Computed values

| formula | space group | system | functional | remark | result |
|---|---|---|---|---|---|
| BaNa2S2 | I4/mmm, #139 | - | PET-OMat-S (machine-learned potential) | - | lowest optical-branch frequency at the BZ center (negative for an imaginary mode) 26.15 1/cm |
| InO7Pb2Y | Imma, #74 | - | optB88-vdW | doubtful: it includes the strain energy of another functional's geometry | ΔE_f -1.6 eV/atom |
| TiMo3 | Immm | - | MACE-MPA-0 (machine-learned potential) | - | ΔE_f -0.1 eV/atom |
| SbScSe | P4/nmm, #129 | +3% uniaxial deformation along [001] | PBEsol | - | lowest optical-branch frequency at the BZ center (negative for an imaginary mode) 46.30 1/cm |
| Cl5KSn2 | I4/mcm, #140 | (001) facet, top layer half a layer of K, then 2 Cl | r²SCAN+rVV10 | - | directionally averaged tensile surface stress -0.2 N/m |
| Li6O6Te | R-3, #148 | - | r²SCAN | - | E above hull 0.0 meV per atom; cohesive energy (E_coh) 4.17 eV/atom; density ρ 3.53 g/cc; DFT+SOC formation energy -1.956 eV/atom |
| HfRu(110)/PbSe(100) junction | - | - | r²SCAN+rVV10 | - | smallest cross-interface atomic separation 2.51 Å |
| Al4O | P3m1, #156 | - | r²SCAN+rVV10 | - | magnetic moment 0.0 μB per atom |
| CFeGaZr2 | P4/mmm, #123 | - | HISS | not the ground state | magnetic moment 0.6 μB per atom |
| Ce3S8ScTl4 | R-3m, #166 | - | r²SCAN+rVV10 shifted to the HSE06 gap | - | refractive index n (λ → ∞) 2.48; ε_∞ 6.15; refractive index n (λ = 589 nm) 2.72; long-wavelength Δn 0.025; birefringence (λ = 589 nm) 0.032; lowest photon energy with direct absorption coefficient α_dir ≥ 1 μm⁻¹ 2.10 eV |
| TaTiW2 | Imm2, #44 | (010) facet, 9.0 Å slab | PET-OMat-S (machine-learned potential) | - | E_surf 2.5 J/m2 |
| KRaTaS4 | P21/m | - | r²SCAN+rVV10 | - | V_zz at the Ta nucleus -9.91 ×10²¹ V/m²; EFG asymmetry parameter η at the Ta site 0.09; magnitude of C_Q(Ta) 760 MHz; highest zero-field quadrupole resonance frequency of the Ta nuclei 163 MHz |
| Cu2ZnSiTe2Se2 | C2 | - | r²SCAN | - | E above hull 37 meV per atom; cohesive energy (E_coh) 3.28 eV/atom; density ρ 5.54 g/cc; DFT+SOC formation energy -0.338 eV/atom |
| Ag2Cs2Se4U | C2/m, #12 | - | r²SCAN+rVV10 | - | electron band mass 8.10 m₀ |
| Ge2LaNiRu | I-4m2, #119 | - | HSE06 | - | N(E) within ~0.4 eV of E_F 0.347 states/eV per atom |
| Cu2NiRu | R3m, #160 | (11-20) facet, 5.1 Å slab | PBEsol | - | mean distance to the closest neighbouring atom 2.416 Å; film thickness (nucleus to nucleus) 3.634 Å; closest atom–atom distance 2.399 Å |